Simulation summary

Task: estimate the r2SCAN meta-GGA result for Ba2NiZn2 (R-3m).
Answer: cohesive energy 2.46 eV atom⁻¹ and ρ_calc 5.10 g/cm3

Q: What does r²SCAN+U give for CoMn4O8 (C2/m) (at 300 kelvin)?
A: The phonon thermal conductivity in the a direction inside one 100 nm grain is 8.7 W/mK, the lattice thermal conductivity κL of an individual 100 nm crystallite along the b axis is 11 W/mK and the single-grain lattice thermal conductivity κl (c axis, 100 nm grain) is 4.0 W/mK.

Q: What does r2SCAN meta-GGA give for Ti6BAs2 (P-62m)?
A: The CIELAB lightness L* is 77, the CIE a* is 5, the b* coordinate in CIELAB colour space is 10 and the chroma in the CIE L*a*b* colour space is 11.

Task: estimate the DFT-LDA result for CsVTe2 (C2/c).
Answer: electronic DOS in a window of about ±0.2 eV centered on the Fermi energy 0.835 states/eV per atom, spin polarisation in the vicinity of the Fermi level 92.41 % and maximum atom-resolved spin moment 2.073 μ_B